{"compound": "TiAl (titanium aluminide)", "space_group": "P-3m1", "method": "PET-OMAD-S (machine-learned potential)", "volume of the unit cell [Å³]": 65.56, "number of formula units Z": 2}
{"compound": "TaAs (tantalum arsenide)", "space_group": "Fm-3m", "method": "PBEsol", "volume of the conventional unit cell [Å³]": 141.5, "number of formula units Z": 4}
{"compound": "BiNbO4", "space_group": "Cmc21", "method": "r2SCAN+rVV10", "unit cell volume [Å³]": 326.4, "number of formula units Z": 4, "volume per atom [Å³]": 13.60}
{"compound": "zinc-blende copper(I) chloride", "space_group": "F-43m", "method": "PET-OMat-S (machine-learned potential)", "unit-cell volume (Z = 4) [Å³]": 157.8}